Calculated properties

r²SCAN predicts that KTl(HF2)2 in I422 has a cell volume V of 230.9 Å³ and a number of atoms in the cell of 16.